Calculated properties

[r2SCAN+rVV10] AcBiSe (I4/mmm): total magnetic moment per formula unit = 0.00 μB
[r2SCAN+U+rVV10] Cs4NdH2S2 (P-3m1, no. 164) (remark: 4f moments left out): net magnetic moment per formula unit = 0.00 μB
[DFT-r2SCAN] OsIr3Al5 (I4mm, no. 107) (remark: the magnetic order is undecided): net moment per formula unit = 0.00 μB
[DFT-r2SCAN] Nb2V2CoNi (Amm2, no. 38): net magnetic moment = 0.00 μB per formula unit